We ran BEEF-vdW on Mn3Pd7 (C2/m) (collinear AFM, moments changing sign from one (010) plane to the next) and found that its density of states within about 0.4 eV of the Fermi energy is 0.699 states/eV per atom and its maximum spin magnetic moment on a single atom is 3.928 μB.
We ran LDA on Y6Ag4AlGa (C2/m) (+1.6% biaxial strain in the (010) plane) and found that its density of states within about 0.4 eV of the Fermi energy is 0.894 states/eV per atom.
We ran r2SCAN+SOC on a substitutional palladium impurity at the platinum site (Pd_Pt) in Ru4Pt (P63/mmc) (25% Pd substitution) and found that its density of states within about 0.4 eV of the Fermi energy is 0.921 states/eV per atom.
We ran N12 on a substitutional phosphorus impurity at the antimony site (P_Sb) (site 5 of 5) in Ga8As3Sb5 (P1) (on 1 of 10 sublattice sites) and found that its density of states within about 0.4 eV of the Fermi energy is 0.047 states/eV per atom.
We ran r2SCAN on CoNiCuAl (F-43m) and found that its density of states within about 0.4 eV of the Fermi energy is 0.816 states/eV per atom.
When a neutral aluminum monovacancy (V_Al) in Ga3AlN2As2 (Pm) (supercell size: 32 atoms) is calculated with HSE06, the density of states within about 0.4 eV of the Fermi energy is 0.113 states/eV per atom.
When Sr substituting for Zr in 1T-ZrTe2 (P-3m1) (1 in 9) is calculated with rVV10 (remark: doubtful), the density of states within about 0.4 eV of the Fermi energy is 0.336 states/eV per atom.
When a neutral Ba interstitial in BaRhPd2Ga4 (R-3m) (32-atom cell) is calculated with HSE06, the density of states within about 0.4 eV of the Fermi energy is 0.319 states/eV per atom.
When Sr4Ni3AuIn4 (Pm) is calculated with PBEsol, the density of states within about 0.4 eV of the Fermi energy is 0.601 states/eV per atom.
We ran WC on Ni2Pd4Cu3Sn3 (P3m1) and found that its density of states within about 0.4 eV of the Fermi energy is 0.500 states/eV per atom.
When VZn7 (Fm-3m) is calculated with WC, the density of states within about 0.4 eV of the Fermi energy is 0.455 states/eV per atom.
We ran optPBE-vdW on VGa (P21/m) and found that its density of states within about 0.4 eV of the Fermi energy is 0.648 states/eV per atom.
When a substitutional zirconium impurity at the yttrium site (Zr_Y) in YCu3Al2 (Cmcm) (on 1 of 4 sublattice sites) is calculated with PBEsol, the density of states within about 0.4 eV of the Fermi energy is 0.448 states/eV per atom.
When a substitutional indium impurity at the aluminum site (In_Al) in Ca2PdAl3 (R-3m) (on 1 of 12 sublattice sites) is calculated with HSE06, the density of states within about 0.4 eV of the Fermi energy is 0.395 states/eV per atom.
When Pt2NiZn (P4/mmm) is calculated with MS1, the density of states within about 0.4 eV of the Fermi energy is 0.845 states/eV per atom.
We ran rev-vdW-DF2 on a neutral O interstitial in CaTi2IrO8 (Cmmm) (24-atom cell) and found that its density of states within about 0.4 eV of the Fermi energy is 0.425 states/eV per atom.
We ran vdW-DF3-opt1 on a neutral interstitial hydrogen atom (H_i) in Rh3Zn (P63/mmc) (supercell size: 24 atoms) and found that its density of states within about 0.4 eV of the Fermi energy is 1.177 states/eV per atom.
We ran PBEsol+SOC on Mn2Co2Ni2Au2N (Fmmm) and found that its density of states within about 0.4 eV of the Fermi energy is 0.831 states/eV per atom, its maximum spin magnetic moment on a single atom is 3.076 μB and its max. abs. orbital moment on a single atom is 0.041 μB.
When La6C2BiSb (Fm-3m) is calculated with SOGGA, the density of states within about 0.4 eV of the Fermi energy is 0.716 states/eV per atom, the G_H is 41.76 GPa, the polycrystalline Young's modulus (Hill) is 104.1 GPa, the energy relative to the composition-weighted average of La3CSb and La3CBi in their Pm-3m forms is 0.826 meV per atom, the ν_VRH is 0.247 and the v_L (polycrystal) is 4.102 km/s.
When a neutral Rh-on-Ge antisite in RhPtGe (F-43m) (24-atom cell) is calculated with r2SCAN+rVV10+SOC, the density of states within about 0.4 eV of the Fermi energy is 0.535 states/eV per atom.
We ran PBEsol on Au2Bi3 (P63/mmc) and found that its density of states within about 0.4 eV of the Fermi energy is 0.389 states/eV per atom.
When Nb6Fe7 (R-3m) is calculated with SCAN+rVV10, the density of states within about 0.4 eV of the Fermi energy is 0.912 states/eV per atom, the electron spin polarization in an energy window around E_F is -7.67 % and the maximum spin magnetic moment on a single atom is 2.008 μB.
When a substitutional carbon impurity at the boron site (C_B) in Ca2IrB (R3m) (on 1 of 13 sublattice sites) is calculated with PBEsol, the density of states within about 0.4 eV of the Fermi energy is 0.598 states/eV per atom.
We ran SCAN on Cu3AsS3Se (Ama2) and found that its density of states within about 0.4 eV of the Fermi energy is 0.233 states/eV per atom.
We ran MN15-L on Zr2CrHf2Mn (Cmcm) and found that its density of states within about 0.4 eV of the Fermi energy is 1.033 states/eV per atom.
We ran MS-B86bl on IrPt3Si4 (Pm) and found that its density of states within about 0.4 eV of the Fermi energy is 0.222 states/eV per atom.
We ran SOGGA on NiPdCu4Si2 (Cmmm) and found that its density of states within about 0.4 eV of the Fermi energy is 0.354 states/eV per atom.
When Br substituting for I in Mo3S3I (R-3) (1 in 4) is calculated with LDA, the density of states within about 0.4 eV of the Fermi energy is 0.577 states/eV per atom.
We ran rVV10 on TaSe3 (P21/m) and found that its density of states within about 0.4 eV of the Fermi energy is 0.196 states/eV per atom.
We ran LDA+SOC on Zr2FeZn3 (P63/mmc) and found that its density of states within about 0.4 eV of the Fermi energy is 0.984 states/eV per atom and its max. abs. orbital moment on a single atom is 0.032 μB.
We ran r2SCAN+rVV10 on a substitutional magnesium impurity at the cobalt site (Mg_Co) in Heusler FeCo2Ge (Fm-3m) (on 1 of 16 sublattice sites) and found that its density of states within about 0.4 eV of the Fermi energy is 0.311 states/eV per atom, its net spin magnetic moment per cell is 46.99 μB and its maximum spin magnetic moment on a single atom is 3.176 μB.
We ran HSE12s on Au6CuPdIn2 (P3m1) (1 + 1 superlattice) and found that its density of states within about 0.4 eV of the Fermi energy is 0.279 states/eV per atom.